Simulation summary

According to DFT (PBEsol), LiI (space group Fm-3m) (+2% uniaxial strain along [001]) has a lowest q = 0 optical phonon frequency ν_opt (minus sign if imaginary) of 119.8 cm-1. At the PBE+D3(BJ) level, chalcopyrite MgSiN₂ (110) (9.8 Å slab) (remark: doubtful: it includes the strain energy of another functional's geometry) shows a specific surface energy of 2.47 J/m². At the PBE force theorem level, MnS₂ (space group Fd3̄m, cubic) (transition: Curie) shows a Curie-Weiss temperature ΘCW from force-theorem exchange parameters of -4.0 K. In the lab, MnS2 (hauerite (pyrite type), Pa-3) shows a Curie-Weiss temperature of -592 K (fit above 300 K, magnetic susceptibility). At the r2SCAN+D4 level, NbI₂Cl (space group C2/m, monoclinic) shows a formation enthalpy of -0.93 eV per atom. At the DFT (r2SCAN) level, Cu₄CsSe₃ (space group P4/mmm, tetragonal) shows a D_calc of 6.14 g cm⁻³, a ΔE vs. competing phases of 11 meV per atom, a cohesive energy of 3.44 eV per atom and a density of states at the Fermi level of 0.45 per eV per atom. At the r2SCAN+U level, Ni9O10 (space group P2/m) shows a calculated lowest direct bandgap of 0.39 eV. According to DFT (r2SCAN), Zn₂SrSb₂ (space group P3̄m1, trigonal) ((0001) plane strained biaxially by +4.5%, remaining dimensions unchanged) (remark: doubtful) has a density of electronic states g(E) within roughly 0.2 eV on either side of the Fermi level of 0.045 states/eV per atom. At the DFT (r2SCAN) level, AlTi₂B₂ (space group Cmmm, orthorhombic) shows a magnetic moment per atom of 0.00 μB/atom. At the PBE0@PBE level, Zn₂SeTe (space group P4̄m2, tetragonal) shows a calculated energy band gap of 2.60 eV. In experiments on ZnSe0.5Te0.5 (alloy, F-43m), the band gap is 2.3 eV. According to DFT (r2SCAN), ScSF (space group C2/m, monoclinic) has an ε∞ of 4.86. At the DFT (r2SCAN) level, Mn₅Sb₂O₁₂ (space group I4₁/acd, tetragonal) (remark: the magnetic order is undecided) shows a max. atomic moment of 4.19 μB, a saturation magnetization of 0.00 T and an energy of the lowest non-ferromagnetic order relative to the ferromagnetic state of -24 meV per magnetic atom. At the DFT (r2SCAN) level, TiTl₂F₆ (space group P3̄m1, trigonal) shows a D_calc of 6.53 g cm⁻³ and a cohesive energy of 4.57 eV per atom. At the r2SCAN+D4 level, NOF₃ (space group R3m, rhombohedral) shows a D_calc of 1.97 g cm⁻³ and a ΔE vs. competing phases of -120 meV per atom. At the DFT (PBEsol) level, NbHfB₂ (space group R3̄m, rhombohedral) shows a bulk modulus B0 of 212 GPa. According to r2SCAN+U fit to orders, Rb3NiF5 (space group P4/mmm) (transition: Néel) has a Weiss constant from a fit to ordered spin states of -178 K, a magnon bandwidth from energy mapping of 44 meV and a magnon velocity vm by energy-mapping analysis of 19.4 km/s. According to r2SCAN+rVV10, Be₄YKN₄ (space group I4/mcm, tetragonal) has a formation enthalpy of -1.20 eV per atom.